Calculated properties

| compound | space group | method | total (electronic + ionic) dielectric constant ε0 for screening of a point charge |
|---|---|---|---|
| BeSiAsP | Cc | r²SCAN | 10.3 |